| Compound | Space group | Functional | Remark | Result |
|---|---|---|---|---|
| Sn2GeSi | #11 | DFT (r2SCAN) | - | volume of the conventional unit cell 223.4 Å³; number of atoms in the cell 8 |
| La5Si2O12 | C2/m | MACE-MPA-0 (machine-learned potential) | - | volume of the conventional unit cell 552.8 Å³; number of formula units Z 2 |
| AlInNAs | #160 | MS2 | - | volume of the conventional unit cell (hexagonal axes) 205.8 Å³; number of formula units Z 3; volume per atom 17.15 Å³ |
| ZrS2 | Fm-3m | MS2 | - | volume of the conventional unit cell 243.9 Å³; number of atoms in the cell 12 |
| alpha-sodium tetraborate | - | MACE-MPA-0 (a learned potential that was trained on PBE), at its own relaxed structure and not DFT's | - | volume of the conventional unit cell 619.8 Å³; number of formula units Z 4; volume per atom 11.92 Å³ |
| Au5Ni4 | C2/m | DFT (PBEsol) | - | volume of the conventional unit cell 254.1 Å³; number of formula units Z 2; volume per atom 14.12 Å³ |
| CuPt-ordered GaAlAs2 | R3m | MACE-MPA-0 (machine-learned potential) | - | volume of the conventional unit cell (hexagonal axes) 282.3 Å³; number of formula units Z 3 |
| NiBi6Ca5O12Cl6 | #6 | r2SCAN+rVV10 | - | volume of the conventional unit cell (30 atoms) 573.0 Å³ |
| Mg5Ni3Sb | C2 | DFT (r2SCAN) | - | volume of the conventional unit cell 607.7 Å³; number of formula units Z 4 |
| SnSi2Ge | #8 | DFT (r2SCAN) | - | volume of the conventional unit cell 385.1 Å³; number of formula units Z 4 |
| silver cyanide | #183 | rVV10 | doubtful: it relaxed to a cell whose proportions differ from the given one's by over 8% | volume of the conventional unit cell (Z = 1) 52.57 Å³; volume per atom 17.52 Å³ |
| β-germanium nitride | #176 | r2SCAN+rVV10 | - | volume of the conventional unit cell (Z = 2) 171.7 Å³; volume per atom 12.26 Å³ |
| BaPdPtZn2 | I4mm | DFT (LDA) | - | volume of the conventional unit cell (10 atoms) 197.1 Å³; volume per atom 19.71 Å³ |
| GaB5N6 | #189 | GFN1-xTB (tight binding) | doubtful: it relaxed to a cell whose proportions differ from the given one's by over 8% | volume of the conventional unit cell (12 atoms) 127.4 Å³; volume per atom 10.62 Å³ |
| Hf2NiN2 | #139 | DFT (r2SCAN) | - | volume of the conventional unit cell (Z = 2) 116.8 Å³; volume per atom 11.68 Å³ |
| VNbSrO6 | #33 | DFT (r2SCAN) | - | volume of the conventional unit cell 464.4 Å³; number of formula units Z 4 |